With DFT-r2SCAN, we obtain for ordered CoGa₀.₂₅Al₀.₇₅ [Pmmm, No. 47] an ε″(633 nm) of 20.
With DFT-r2SCAN, we obtain for RhSi₂ [Cmce, No. 64] a real part of the dielectric function at 633 nm of 1.8 and an ε″(633 nm) of 12.